Sr₃In₂As₄ [C2/c, monoclinic]; r2SCAN+rVV10; bulk elastic modulus: 46 GPa
Mo₂PtNi [Pmm2, orthorhombic]; PBEsol; bulk elastic modulus: 284 GPa
TiWO₄ [P-1, triclinic], spin polarization neglected; r2SCAN; bulk elastic modulus: 233 GPa
InMo₄O₆ [P4/mbm, tetragonal]; r2SCAN; bulk elastic modulus: 172 GPa
Mg₃NpN₄ [I4/mmm, tetragonal]; r2SCAN; bulk elastic modulus: 163 GPa
Sc₃NiSi₃ [C2/m, monoclinic]; r2SCAN; bulk elastic modulus: 119 GPa
Ca₄Zn₃Al [R-3m, rhombohedral]; r2SCAN; bulk elastic modulus: 37 GPa
KAg₇Cd₄Ge₄S₁₆ [P1, triclinic]; r2SCAN; bulk elastic modulus: 49 GPa
Ba₆In₅N [R-3c, rhombohedral]; r2SCAN+rVV10; bulk elastic modulus: 30 GPa
TiMoN [P4/nmm, tetragonal]; HSE06; bulk elastic modulus: 276 GPa
C14H10Br2CuN4 [P21/c]; r2SCAN+rVV10; bulk elastic modulus: 18 GPa
RuCu₂Al [F-43m, cubic]; PBEsol; bulk elastic modulus: 188 GPa